Calculated properties

Compound, Symmetry, Functional, Remark, Result
monoclinic RhNaRb2I4Br2, "C2/m, No. 12", PET-MAD-S 1.6 (machine-learned potential), -, unit-cell volume 754.6 Å³; number of atoms in the cell 20
rhombohedral Al2ScCNO, "R-3m, No. 166", GGA-PBEsol, -, conventional cell volume (hexagonal axes) 399.3 Å³; number of atoms in the cell 36
hexagonal NbTaBaO6, "P-6, No. 174", GGA-PBEsol, -, unit cell volume 276.5 Å³; number of atoms in the cell 18
monoclinic ThCu2Cs2Te4, "C2/m, No. 12", r²SCAN+rVV10, -, cell volume 606.6 Å³; number of formula units Z 2
rhombohedral Al4Cu2Ag, "R-3m, No. 166", GGA-PBEsol, -, volume of the unit cell (hexagonal axes) 309.8 Å³; number of atoms in the cell 21
Na2Nb2Se3S, P3m1, MACE-MPA-0 (machine-learned potential), -, unit-cell volume 161.7 Å³; number of formula units Z 1; volume per atom 20.21 Å³
Gd2CoGa4Al4, P4/mmm, GGA-PBE, -, volume of the conventional unit cell (11 atoms) 202.0 Å³; volume per atom 18.36 Å³
orthorhombic RuMo2, "Cmme, No. 67", HISS, -, unit-cell volume 176.6 Å³; number of atoms in the cell 12; volume per atom 14.72 Å³
orthorhombic PbRb2As2, "Ibam, No. 72", HSE, -, unit cell volume (Z = 4) 775.0 Å³
Ag12NiIn3, P4/mmm, SOGGA, -, unit cell volume (16 atoms) 268.7 Å³
tetragonal CdZnTe2, "P4/mmm, No. 123", GGA-PBE, -, unit cell volume 106.5 Å³; number of formula units Z 1
Na2Te, I4/mmm, DFT-LDA, -, conventional cell volume (6 atoms) 180.1 Å³
orthorhombic Fe2SrGe2, "Pmmn, No. 59", GGA-PBE, -, cell volume (10 atoms) 184.1 Å³
hexagonal Co5NiGe3, "P6_3/mcm, No. 193", r²SCAN, doubtful, volume of the unit cell (18 atoms) 205.2 Å³
inverse spinel nickel cobaltite, "Imma, No. 74", r²SCAN+U, -, unit-cell volume 270.2 Å³; number of formula units Z 4; volume per atom 9.650 Å³
tetragonal mercury indium selenide (HgIn2Se4), "P-42m, No. 111", r²SCAN+D3(BJ), -, cell volume V (7 atoms) 201.1 Å³
rhombohedral Hf2BiNaO6, "R3, No. 146", SevenNet-0 (machine-learned potential), -, "unit cell volume (hexagonal axes, Z = 3) 408.9 Å³"
triclinic C8H10O4, "P-1, No. 2", r²SCAN+rVV10, -, volume of the conventional unit cell 375.8 Å³; number of atoms in the cell 44; volume per atom 8.540 Å³
orthorhombic Si2CO2, "Cmc2_1, No. 36", r²SCAN+rVV10, -, cell volume (20 atoms) 225.4 Å³; volume per atom 11.27 Å³
orthorhombic PtRuMoNb, "Pmmm, No. 47", OFR2, -, cell volume (4 atoms) 60.60 Å³; volume per atom 15.15 Å³
tetragonal Y2SeOF2, "P4mm, No. 99", SevenNet-0 (machine-learned potential), -, unit cell volume (Z = 1) 96.44 Å³
monoclinic Al2GaAs3, "Cm, No. 8", GFN1-xTB (tight binding), -, volume of the conventional unit cell 268.6 Å³; number of formula units Z 2; volume per atom 22.38 Å³
cubic Ga3Mg, "Pm-3m, No. 221", r²SCAN, -, cell volume V 71.16 Å³; number of formula units Z 1
tetragonal MnLiN, "P4/nmm, No. 129", r²SCAN, -, cell volume V 61.02 Å³; number of formula units Z 2; volume per atom 10.17 Å³
orthorhombic IrGe, "Pnma, No. 62", HISS, -, unit cell volume (8 atoms) 121.1 Å³
cubic manganese (Mn), "Im-3m, No. 229", MEAM (force field), -, volume of the unit cell 24.93 Å³; number of atoms in the cell 2; volume per atom 12.47 Å³
rhombohedral ordered Sn0.6Si0.1Ge0.3, "R3m, No. 160", PET-OMAD-S (machine-learned potential), -, "unit-cell volume (hexagonal axes, 30 atoms) 881.6 Å³; volume per atom 29.39 Å³"
hollandite titanium dioxide, "I4/m, No. 87", GGA-PBEsol, -, unit-cell volume (24 atoms) 305.3 Å³
monoclinic FeAuTe2, "Cm, No. 8", SevenNet-0 (machine-learned potential), doubtful, conventional cell volume 229.3 Å³; number of formula units Z 2
tetragonal CoRu6Si7, "P4/mmm, No. 123", r²SCAN, -, cell volume V (Z = 1) 169.3 Å³
orthorhombic In3Ta2Sc, "Cmmm, No. 65", PET-MAD-S 1.6 (machine-learned potential), -, unit cell volume 244.0 Å³; number of atoms in the cell 12
dhcp lanthanum, -, BEEF-vdW, -, unit cell volume (4 atoms) 150.2 Å³; volume per atom 37.54 Å³